Calculated properties

At the hybrid DFT (HSE06) level, In₃NpBr₇ in Cm shows a theoretical Eg of 1.05 eV.

According to r2SCAN+rVV10, köttigite (Zn₃(AsO₄)₂·8H₂O) (temp. 300 K) has a percentage ratio of third-order to harmonic forces under classical thermal sampling of 18.

According to DFT (r2SCAN), SrAu₂Ge₂ in I4/mmm has a L* (CIELAB colour) of 74, a color coordinate a* of -2, a yellowness (b*) of -7 and a chroma C* of 7.

According to r2SCAN+rVV10, fcc Pt(111) deposited on rhombohedral SbI₃(0001) has a minimum interfacial distance of 2.66 angstrom and an interfacial dipole of 1.15 eV.

According to PET-OMat-S (machine-learned potential), Sc4PAs3 in Cmmm (-1.5% uniaxial strain along [010]) has a lowest ω_opt(Γ) (< 0 if imaginary) of 112.5 cm⁻¹.

According to r2SCAN+rVV10, CrRhS3 in P21/m has a largest site-resolved magnetic moment of 2.60 μ_B, a μ_0M_s of 0.00 T and a ferromagnetic stabilization energy relative to the lowest competing magnetic order of -34.6 meV per magnetic atom.

At the DFT (r2SCAN) level, NpPd8 in I4/mmm (remark: the magnetic order is undecided) shows a largest site-resolved magnetic moment of 2.91 μ_B, a μ_0M_s of 0.00 T, a magnitude of the spin polarization at the Fermi level of 0.00 % and a ferromagnetic stabilization energy relative to the lowest competing magnetic order of -2 meV per magnetic atom.

At the r2SCAN with HSE06 band edges level, nitrogen substituting for oxygen (NO) in KNaSmTaO₅ in P4/nmm (crystallographic site 2c, frac. coords. [0.25, 0.25, 0.96]) shows a zero-phonon line for electron capture in charge state 0 of 3.21 eV, a reorganization energy for electron capture by the q = 0 defect of 1.05 eV, an average phonon energy ⟨ħω⟩ for electron trapping at a defect of charge 0 of 65 meV, a lower bound to the Huang-Rhys S factor for electron capture at a centre in charge state 0 of 16.0, a classical barrier for electron capture by multiphonon emission at a center of charge 0 of 1.12 eV and a luminescence band maximum for radiative capture of an electron by the defect with charge 0 of 2.17 eV.